DFT results

DFT (PBEsol) gives Bi2 Hf1 (#62) a cell volume V of 309.2 Å³ and a number of formula units Z of 4. r2SCAN meta-GGA predicts that As1 Br6 Li2 Rb1 (#148) has a volume of the unit cell (hexagonal axes) of 978.3 Å³ and a number of formula units Z of 3. PET-OMAD-S+D3(BJ) (machine-learned potential) gives Hg1 Se1 Te1 Zn1 (#156) a unit-cell volume of 109.0 Å³, a number of formula units Z of 1 and a volume per atom of 27.26 Å³. MACE-MPA-0 (machine-learned potential) predicts that Cu1 In4 (#125) has a unit-cell volume (Z = 2) of 238.8 Å³. r2SCAN meta-GGA predicts that Li3Ge2 (P4/mbm) has a unit cell volume (Z = 2) of 166.3 Å³. r2SCAN meta-GGA predicts that Al4 N6 Sc9 (#63) has a unit-cell volume (Z = 4) of 1082 Å³. revPBE+D3(BJ) predicts that vacancy-ordered double perovskite Rb2TeCl6 (Fm-3m) has a volume of the conventional unit cell (36 atoms) of 1101 Å³. PET-OMAD-S (machine-learned potential) predicts that cubic BaSnO3 (Pm-3m) has a cell volume of 70.23 Å³ and a number of formula units Z of 1. DFT (PBEsol) gives Ag1 Bi1 Sn1 (#131) a unit cell volume (6 atoms) of 159.6 Å³. r2SCAN meta-GGA gives Hg1 Mg3 Rh2 (#164) a cell volume V (6 atoms) of 96.48 Å³. HSE06+D3 predicts that Ag1 I4 Sb1 (#12) has a conventional cell volume of 414.8 Å³ and a number of atoms in the cell of 12. DFT (PBE) gives Ba1 Hf1 O6 Sr1 Zr1 (#47) a unit cell volume of 146.5 Å³ and a number of formula units Z of 1. r2SCAN meta-GGA predicts that Hf1 O8 Pb1 Zn4 (#12) has a cell volume V (28 atoms) of 336.3 Å³. MACE-MPA-0 (machine-learned potential) predicts that Al3NiPt (P3m1) has a cell volume V (5 atoms) of 75.55 Å³. r2SCAN meta-GGA gives Cu4HgSn (C2/m) a unit cell volume of 179.9 Å³ and a number of atoms in the cell of 12. r2SCAN+rVV10 gives Mg2 Sr1 Zn2 (#139) a cell volume (Z = 2) of 237.3 Å³. PET-OMat-S (machine-learned potential) predicts that MoZrCN (P4mm) has a volume of the conventional unit cell of 91.72 Å³ and a number of atoms in the cell of 8. r2SCAN meta-GGA gives B1 Ca1 N3 Sr2 (#123) a cell volume V of 115.7 Å³, a number of formula units Z of 1 and a volume per atom of 16.53 Å³. DFT (PBEsol) gives AlSn (P-6m2) a conventional cell volume (6 atoms) of 131.3 Å³. r2SCAN meta-GGA predicts that Ca3MgU2N6 (C2/m) has a cell volume of 343.0 Å³ and a number of atoms in the cell of 24. mBEEF predicts that B1 Pt1 Rh2 Sc1 (#123) has a unit cell volume of 69.14 Å³ and a number of atoms in the cell of 5. r2SCAN+D3(BJ) gives In1 S3 Sb1 (#12) a unit cell volume of 486.6 Å³, a number of formula units Z of 4 and a volume per atom of 24.33 Å³. Stillinger-Weber (force field) gives Hg2 S1 Te1 (#115) a conventional cell volume (4 atoms) of 116.3 Å³. HISS gives C2 N1 V3 (#71) a unit cell volume (12 atoms) of 101.7 Å³. PET-MAD-S 1.6 (machine-learned potential) predicts that CaGa2P2 (R-3m) has a cell volume (hexagonal axes, Z = 3) of 314.4 Å³ and a volume per atom of 20.96 Å³. r2SCAN meta-GGA gives Ba3 P4 (#43) a volume of the unit cell of 1702 Å³, a number of atoms in the cell of 56 and a volume per atom of 30.40 Å³. OFR2 gives Al5 As1 Ga1 P5 (#8) a unit-cell volume of 496.8 Å³, a number of formula units Z of 2 and a volume per atom of 20.70 Å³. DFT (PBEsol) predicts that β-cadmium indium selenide (#82) has a cell volume V of 391.9 Å³ and a number of atoms in the cell of 14. r2SCAN meta-GGA predicts that Au1 K1 O8 S2 (#2) has a unit cell volume (Z = 1) of 169.2 Å³. PET-OMat-S (machine-learned potential) predicts that C2 V5 Zn1 (#71) has a unit cell volume of 183.6 Å³, a number of formula units Z of 2 and a volume per atom of 11.47 Å³. DFT (PBEsol) gives Al2 As2 In3 P3 (#8) a volume of the conventional unit cell of 483.6 Å³ and a number of formula units Z of 2. DFT (PBE) gives F6 Li1 Ru1 (#148) a unit cell volume (hexagonal axes, Z = 3) of 343.2 Å³.